Calculated properties

When Al2 Ge1 S1 in I4̄2d is calculated with r2SCAN + spin-orbit coupling, the S_undoped(900 K) is -453 μV K⁻¹.
When Ge1 Se2 Y3 in Immm is calculated with r2SCAN+rVV10, the computed band gap Eg is 0.00 eV.